Simulation summary

Calculations on monoclinic SnSbP (Cm, no. 8) with r2SCAN+rVV10 yield a reflectance (450 nm) of 61 %, a reflectance (550 nm) of 62 %, a reflectance (633 nm) of 62 % and a reflectance (650 nm) of 62 %. With HISS, we obtain for alpha′-InAg3 (+1% [111] uniaxial strain, lateral dimensions fixed) a lowest optical phonon at the zone centre (negative if imaginary) of 92.01 cm⁻¹. With r2SCAN+SOC, we obtain for CB electrons in chalcopyrite GaAgSe2 a highest power factor over relaxation time (300 K) of 1.2 ×10¹⁰ W/(m K² s), a highest power factor over relaxation time (600 K) of 3.4 ×10¹⁰ W/(m K² s) and a highest power factor over relaxation time (900 K) of 6.1 ×10¹⁰ W/(m K² s). Calculations on Mg3Au2In (P4/mmm) with r²SCAN yield a resistivity times mean free path, ρλ (along c) of 10.77 10⁻¹⁶ Ω m². With r2SCAN+U, we obtain for cubic Cr4Cu3AgO12 (Im-3, no. 204) a nearest neighbours (Cu–O) of 1.86 Å, a nearest neighbours (Cr–O) of 1.94 Å and a nearest neighbours (Ag–O) of 2.61 Å. With vdW-DF3-opt2, we obtain for HgF (I4/mmm) a lowest optical phonon at the zone centre (negative if imaginary) of 44.44 cm⁻¹. Calculations on MnRh14Cu (P4/mmm) with r²SCAN yield a field gradient Vzz (Mn) of -0.51 ×10²¹ V/m², a field gradient's asymmetry (Mn) of 0.00, a quadrupole coupling size (Mn) of 4.04 MHz, a highest NQR line (Mn) of 1.21 MHz, a field gradient Vzz (Cu) of 1.08 ×10²¹ V/m² and a field gradient's asymmetry (Cu) of 0.00. With PBEsol, we obtain for tetragonal Sn3Fe4 (I4/mmm, no. 139) (remark: without LO-TO splitting) a highest zone-center phonon frequency of 250 cm⁻¹. Calculations on a Cd antisite on the Ag site in monoclinic AlCdAgTe3 (Cm, no. 8) with r2SCAN+rVV10 with HSE06 band edges yield a transition level above valence band (+1/0) of 1.30 eV and a transition level below conduction band (+1/0) of 0.02 eV. Calculations on orthorhombic Sn4PdSr (Cmcm, no. 63) with r²SCAN yield an electrons per atom (filled shells, Pd 4d) of 9.3, a band centre from the Fermi level (filled shells, Pd 4d) of -3.76 eV, an electrons per atom (filled shells, Sn 5s) of 1.6, a band centre from the Fermi level (filled shells, Sn 5s) of -7.14 eV, an electrons per atom (filled shells, Sn 5p) of 2.7 and a band centre from the Fermi level (filled shells, Sn 5p) of -3.07 eV. Calculations on tetragonal Bi2MgY (P4/nmm, no. 129) with r2SCAN+rVV10 yield a formation energy of -0.59 eV per atom. Calculations on CaCd2Cl6 (Pnnm) with HSE06 yield a calculated least direct gap of 4.84 eV and a calculated band gap with spin-orbit coupling of 4.71 eV.